First-principles data

compound, space group, method, result
AlB2-type lutetium diboride, No. 191, r2SCAN, unit-cell volume (3 atoms) 33.33 Å³
YRh3, R-3m, PBE, "unit-cell volume (hexagonal axes, Z = 9) 628.6 Å³; volume per atom 17.46 Å³"
AlBNAs, No. 160, PET-OMat-S (machine-learned potential), "unit-cell volume (hexagonal axes, Z = 3) 152.2 Å³; volume per atom 12.68 Å³"
Ta2CS, No. 166, r2SCAN, unit-cell volume (hexagonal axes) 165.8 Å³; number of formula units Z 3; volume per atom 13.82 Å³